AuMnSb$_{2}$ (#6) by r²SCAN → ρλ product along the least favorable axis 11.7 ×10⁻¹⁶ Ω m², spin polarisation of the current 26 %
BiCu$_{2}$Pd$_{9}$ (#123) by r²SCAN → ρλ product along the least favorable axis 19.6 ×10⁻¹⁶ Ω m²
SnLa$_{6}$Sb$_{5}$ (#12) by r2SCAN+rVV10 → ρλ product along the least favorable axis 36.3 ×10⁻¹⁶ Ω m²
Nb12RuAu3 (Pmmm) by r²SCAN → ρλ product along the least favorable axis 18.2 ×10⁻¹⁶ Ω m²